[r²SCAN] Sc2TeSe (P-6m2): volume of the unit cell (4 atoms) = 92.40 Å³
[SOGGA] Mg2ZrRu4Ge (P4/mmm, tetragonal): volume of the unit cell (Z = 1) = 117.3 Å³, volume per atom = 14.66 Å³
[DFT-LDA] PtCuSn2 (P-3m1, trigonal): volume of the unit cell (4 atoms) = 75.12 Å³
[PBE+D3] Bi2Te (P-3m1, trigonal): volume of the unit cell = 411.5 Å³, number of atoms in the cell = 12